Calculated properties

[r2SCAN+rVV10] ordered SnSb0.8As0.2 (I4/mmm), 119Sn Mössbauer spectrum: average Mössbauer isomer shift (IS) referenced to CaSnO3 or SnO2 = 2.52 mm/s
[r²SCAN] Ti4NbNi5Sn5 (R3m), 119Sn Mössbauer spectrum: average Mössbauer isomer shift (IS) referenced to CaSnO3 or SnO2 = 1.49 mm/s
[r²SCAN] Au4GaSn2Sb (P2/m), 119Sn Mössbauer spectrum: average Mössbauer isomer shift (IS) referenced to CaSnO3 or SnO2 = 2.44 mm/s
[r²SCAN] Ca2CuSn2 (C2/m), 119Sn Mössbauer spectrum: average Mössbauer isomer shift (IS) referenced to CaSnO3 or SnO2 = 1.91 mm/s